Computed values

Formula & Symmetry & Method & Remark & Result \\
\hline
Mn₂TeO₆ & P2₁2₁2, orthorhombic & r2SCAN+U & - & net magnetisation 8.00 μB per formula unit \\
CrP & Pnma, orthorhombic & r2SCAN meta-GGA & - & net moment per formula unit 0.00 μB \\
GdScS3 & Pnma & GGA-PBE & - & total spin moment 0.00 μB per formula unit \\
Mg3Ag2 & I4/mmm & r2SCAN+rVV10 & - & net magnetic moment 0.00 μB per formula unit \\
BaAg₂SiTe₄ & I222, orthorhombic & r2SCAN+rVV10 & - & total magnetic moment per formula unit 0.00 μB \\
KCaP₃O₉ & P-6c2, hexagonal & r2SCAN meta-GGA & - & net moment per formula unit 0.00 μB \\
Gd₂TiO₅ & Pnma, orthorhombic & HSE06 hybrid DFT & the magnetic order is undecided & magnetic moment 0.00 μB/formula unit \\
Ba17SrCr12S36 & C2 & HSE06 hybrid DFT & the magnetic order is undecided & magnetic moment 0.00 μB per formula unit \\
rock-salt LaO & Fm-3m & r2SCAN meta-GGA & - & magnetic moment 0.00 μB/formula unit \\
Cs₂RbGaF₆ & Fm-3m, cubic & r2SCAN meta-GGA & - & magnetic moment 0.00 μB per formula unit \\
Sn₁₄Te₁₃S & R-3, rhombohedral & HSEsol & - & total magnetic moment 0.00 μB/formula unit \\
Hf4Fe7Si6 & Im-3m & r2SCAN meta-GGA & - & total magnetic moment per formula unit 5.53 μB \\
BaMnPbBi & Imm2, orthorhombic & GGA-PBE & - & total magnetic moment 0.07 μB/formula unit \\
GeSi4C5 & I-4 & r2SCAN meta-GGA & - & total magnetic moment per formula unit 0.00 μB \\
BeFeGaO₄ & P2₁/m, monoclinic & r2SCAN+U & - & magnetic moment 0.00 μB per formula unit \\
Lu3C4I2 & C2/m & r2SCAN+rVV10 & - & M_tot per f.u. 0.00 μ_B \\